Q: What does r2SCAN+rVV10 give for MgSc5Se8 (space group F-43m)?
A: The conventional cell volume is 1391 Å³ and the number of formula units Z is 4.

Task: estimate the r²SCAN result for Cs2K2HgSb2 (space group R-3m).
Answer: conventional cell volume (hexagonal axes) 1063 Å³ and number of formula units Z 3

Q: What does r²SCAN give for Mg2NiGa (space group P63/mmc)?
A: The conventional cell volume is 132.0 Å³ and the number of atoms in the cell is 8.

Task: estimate the vdW-DF3-opt2 result for Li2AuBr (space group Fm-3m).
Answer: conventional cell volume 309.0 Å³ and number of formula units Z 4